Simulation summary

Calculations on a-SiO2/(B,Lu)Ox/a-HfO2 (B:Lu = 50:50 in the interlayer) with DFT (r2SCAN) (remark: a learned potential made the glass) yield a threshold shift of -0.141 V, an added thickness of 2.31 Å and an energy per cation from its crystalline oxide of 0.162 eV.
With DFT (r2SCAN), we obtain for amorphous SiO2/largely crystalline HfO2 with an oxide layer of 50% Ti and 50% U (remark: a learned potential made the glass) a threshold shift of -0.193 V, an added thickness of 3.311 Å and an energy per cation from its crystalline oxide of 0.213 eV.
With DFT (r2SCAN), we obtain for a-SiO2/largely crystalline HfO2 with a mixed GaO_x–YO_x layer (50% Ga, 50% Y) (remark: a learned potential made the glass) a threshold shift of -0.249 V, an added thickness of 2.283 Å and an energy per cation from its crystalline oxide of 0.092 eV.
With DFT (r2SCAN), we obtain for a-SiO2/largely crystalline HfO2 with a mixed NaO_x–GaO_x layer (75% Na, 25% Ga) (remark: a learned potential made the glass) a threshold shift of -1.174 V, an added thickness of 1.665 Å and an energy per cation from its crystalline oxide of -0.954 eV.
With DFT (r2SCAN), we obtain for an amorphous SiO2/HfO2 gate stack with RbO_x dipole layer (remark: a learned potential made the glass) a threshold shift of -2.17 V, an added thickness of 2.87 Å and an energy per cation from its crystalline oxide of -1.72 eV.